First-principles data

compound	space group	theory	result
cubic CaVO3	Pm-3m, no. 221	r2SCAN+rVV10	conventional cell volume (Z = 1) 53.58 Å³
paratellurite (TeO2)	-	DFT (PBEsol)	conventional cell volume 173.5 Å³; number of formula units Z 4
In3BN4	R-3m, no. 166	rev-vdW-DF2	conventional cell volume (hexagonal axes, 24 atoms) 269.5 Å³; volume per atom 11.23 Å³
YMgRh4	F-43m, no. 216	r2SCAN meta-GGA	conventional cell volume 402.0 Å³; number of formula units Z 4; volume per atom 16.75 Å³
TiNb3Li4	Im-3m, no. 229	SevenNet-0 (machine-learned potential)	conventional cell volume 237.8 Å³; number of formula units Z 2
CaSnTe2	P4/mmm, no. 123	SevenNet-l3i5 (machine-learned potential)	conventional cell volume (4 atoms) 131.8 Å³
3R-TaS2	-	optB88-vdW	conventional cell volume (hexagonal axes, Z = 3) 178.4 Å³; volume per atom 19.82 Å³
TaGaC	Pma2, no. 28	r2SCAN meta-GGA	conventional cell volume 1071 Å³; number of atoms in the cell 78
Mg3BiN	P6_3/mmc, no. 194	r2SCAN+rVV10	conventional cell volume (Z = 6) 516.9 Å³
Ag2ZnGeSe2S2	C2, no. 5	r2SCAN+rVV10	conventional cell volume (16 atoms) 362.4 Å³
Pd3O8	R-3, no. 148	r2SCAN meta-GGA	conventional cell volume (hexagonal axes) 362.8 Å³; number of atoms in the cell 33
TaPt2Ni	I4/mmm, no. 139	HISS+SOC	conventional cell volume 113.5 Å³; number of atoms in the cell 8; volume per atom 14.19 Å³
Y2Sc3Ru4	I4/mmm, no. 139	r2SCAN meta-GGA	conventional cell volume (18 atoms) 342.2 Å³
Sr4La5In5Ta2O24	P-1, no. 2	r2SCAN meta-GGA	conventional cell volume (40 atoms) 568.8 Å³
Nd4MnCd	F-43m, no. 216	DFT (PBE)	conventional cell volume 2787 Å³; number of formula units Z 16
In5AlAs6	R3, no. 146	PBE0	conventional cell volume (hexagonal axes, 36 atoms) 985.2 Å³
Cs3Ca2Cl7	I4/mmm, no. 139	r2SCAN+rVV10	conventional cell volume (Z = 2) 794.2 Å³
V2O5	I4/mmm	DFT (PBE)	conventional cell volume (Z = 2) 217.9 Å³; volume per atom 15.56 Å³
TaMo5	P-3m1, no. 164	PET-MAD-S 1.6 (machine-learned potential)	conventional cell volume (6 atoms) 96.35 Å³
BaAs2O6	P-31m	r2SCAN meta-GGA	conventional cell volume (9 atoms) 122.0 Å³
NaLiNb2O6	R3m, no. 160	DFT (PBEsol)	conventional cell volume (hexagonal axes) 369.8 Å³; number of formula units Z 3
In2Al3P5	I-4m2	PET-OMAD-S (machine-learned potential)	conventional cell volume 445.7 Å³; number of formula units Z 2
C2SbH6Cl	P2_1/m, no. 11	r2SCAN+rVV10	conventional cell volume (Z = 2) 260.6 Å³
Ba2Sr4Bi3F2	I4/mmm, no. 139	r2SCAN+rVV10	conventional cell volume (Z = 2) 724.7 Å³
orthorhombic Sb2Se3	Pnma	rVV10	conventional cell volume 577.0 Å³; number of formula units Z 4; volume per atom 28.85 Å³
rhombohedral AgBiSe2	-	PET-MAD-S 1.6 (machine-learned potential)	conventional cell volume (hexagonal axes, 12 atoms) 299.0 Å³
B2 TiRh	Pm-3m, no. 221	optPBE-vdW	conventional cell volume (Z = 1) 30.21 Å³
CsTlZnI4	P2_1/m, no. 11	r2SCAN+rVV10	conventional cell volume 577.9 Å³; number of formula units Z 2
Ag2CdSiS2Se2	Fmm2	PET-OMAD-S (machine-learned potential)	conventional cell volume (Z = 4) 742.0 Å³
LiCaP	Pnma	r2SCAN meta-GGA	conventional cell volume (Z = 4) 228.0 Å³
B5P3AsSb	R3m	GFN1-xTB (tight binding)	conventional cell volume (hexagonal axes) 392.2 Å³; number of formula units Z 3; volume per atom 13.07 Å³
PbBr3	R-3	r2SCAN meta-GGA	conventional cell volume (hexagonal axes) 827.8 Å³; number of atoms in the cell 24